Calculated properties

With r2SCAN+rVV10, we obtain for non-crystalline SiO₂–ZrO₂ (61 mol% SiO₂, 39 mol% ZrO₂) (remark: a learned potential made the glass) a vibrational entropy S_vib at 300 K of 1.96 k_B per atom and a zero-point energy of 90.1 meV atom⁻¹.
Calculations on NiCu₄Zn₅ (#123) with r2SCAN yield an E_above_hull of 6 meV atom⁻¹, an E_coh per atom of 2.89 eV/atom, a density of states at the Fermi energy of 0.31 per eV per atom, a Sommerfeld constant without mass enhancement of 7.4 mJ/(mol K²) and a density ρ of 8.66 g/cm³.
With r2SCAN, we obtain for SrCoNiGe₂ (#119) an E_above_hull of 0.0 meV atom⁻¹, an E_coh per atom of 4.24 eV/atom, a density of states at the Fermi energy of 0.40 per eV per atom, a Sommerfeld constant without mass enhancement of 4.75 mJ/(mol K²) and a density ρ of 6.51 g/cm³.
With r2SCAN, we obtain for GdY₂Pd₃In₃ (#38) an E_above_hull of 0.0 meV atom⁻¹, an E_coh per atom of 4.42 eV/atom, a density of states at the Fermi energy of 0.67 per eV per atom, a Sommerfeld constant without mass enhancement of 14.13 mJ/(mol K²) and a density ρ of 8.41 g/cm³.
Calculations on Heusler Rh₂CuSn with PBEsol yield a lowest q = 0 optical phonon frequency ν_opt (minus sign if imaginary) of 169.8 cm^-1, a direction-averaged CLTE at 300 K of 9.725 10⁻⁶/K, a Grüneisen coefficient at a temperature of 300 K of 2.165, an isobaric heat capacity at 300 K of 97.52 J/(mol K) and an entropy at 298.15 K of 136.00 J/(mol K).
With r2SCAN, we obtain for Y₂NS (#194) an E_above_hull of 28 meV atom⁻¹, an E_coh per atom of 6.08 eV/atom, a density of states at the Fermi energy of 0.37 per eV per atom, a Sommerfeld constant without mass enhancement of 3.44 mJ/(mol K²) and a density ρ of 5.20 g/cm³.
Calculations on NbWSe2Te2 (P-6m2) with PBEsol+DMFT yield a coefficient of the T-linear term in the electronic heat capacity of 21.780 mJ/(mol K²).
With r2SCAN+rVV10, we obtain for K₃Ba₂US₆ (#12) a molar heat capacity at constant volume at 50 K of 101 J/(mol K), a molar heat capacity at constant volume at 100 K of 200 J/(mol K), a molar heat capacity at constant volume at 200 K of 266 J/(mol K), a molar heat capacity at constant volume at 298 K of 283 J/(mol K), a molar heat capacity at constant volume at 600 K of 295 J/(mol K) and a molar heat capacity at constant volume at 1000 K of 298 J/(mol K).